GFN1-xTB (tight binding) predicts that WNb3Se8 (P-6m2) has a volume of the unit cell of 216.4 Å³, a number of formula units Z of 1 and a volume per atom of 18.03 Å³.
PBEsol gives SnGe₂N₄ (P2₁/m, No. 11) a cell volume V of 192.0 Å³ and a number of formula units Z of 2.